First-principles data

With the study of adsorption in HSE06 (starting from r2SCAN's structures), we obtain for the MoGaGe(0001) surface (No. 153) a CO adsorption energy (HSE06) of -2.15 eV.